First-principles data

Crystal  Space group  Case  Method  Energy of hydrolysis to HI [eV per H₂O]
LaYO₂I₂  P4mm, No. 99  anion: I  r2SCAN+D4  0.27